{"compound": "orthorhombic La3YBi4", "space_group": "Cmmm, No. 65", "method": "r2SCAN+rVV10", "atomic volume [Å^3/atom]": 35.1}
{"compound": "monoclinic Ag2CdSiTe2Se2", "space_group": "C2, No. 5", "method": "r2SCAN+rVV10", "atomic volume [Å^3/atom]": 27.9}
{"compound": "Li2Ni3AlO6", "space_group": "C2", "method": "r2SCAN", "atomic volume [Å^3/atom]": 8.5}
{"compound": "Y3ScIr7Ge6", "space_group": "Im-3m", "system": "random alloy", "method": "r2SCAN", "atomic volume [Å^3/atom]": 16.9}